Simulation summary

Compound; Space group; Case; Functional; Largest Cs–ligand distance in the first coordination shell [Å]; Mean transverse normal strain [%]
Cs3Au2I; Immm; -3% uniaxial deformation along [001]; HSE06; 3.853; 0.979